DFT results

NbVMo₂ (Fm3̄m) by r2SCAN+SOC -> volume 15.5 Å^3/atom
TaRh₂Cu (P4/mmm) by DFT-r2SCAN -> partial DOS of Ta 5d states at EF per eV and Ta atom 0.22, partial DOS of Rh 4d states at EF per eV and Rh atom 0.10, partial DOS of Cu 3d states at EF per eV and Cu atom 0.045
BiMgPaO₆ (P312) by r2SCAN shifted to the HSE06 gap -> photon energy at which the direct absorption coefficient reaches 1 μm⁻¹ 3.44 eV, calculated offset of the absorption onset above the band gap 0.16 eV, photon energy at which the direct absorption coefficient reaches 10 μm⁻¹ 4.28 eV, α_dir(589 nm) 0.00 per μm, limiting efficiency of a 0.5-micrometre-thick solar cell based on the direct absorption spectrum 1.3 %
NiAlGe (F4̄3m), under uniaxial strain of +2.4% in the [110] direction by rev-vdW-DF2 (remark: without LO-TO splitting) -> highest optical phonon frequency at Γ 269 cm⁻¹